DFT results

Within r²SCANh, SnCdCu2SeS3 in Cm is found to have a volume of the conventional unit cell (Z = 2) of 351.2 Å³.
Within DFT-r2SCAN, Cd5Te4S in R3m is found to have a volume of the conventional unit cell (hexagonal axes) of 993.9 Å³ and a number of formula units Z of 3.
SnRh5 in R32 was studied in DFT-PBEsol, where its volume of the conventional unit cell (hexagonal axes, Z = 3) equals 260.1 Å³ and its volume per atom equals 14.45 Å³.
Within DFT-PBE, TiSnPb2O6 in P4/mmm is found to have a volume of the conventional unit cell of 132.5 Å³, a number of formula units Z of 1 and a volume per atom of 13.25 Å³.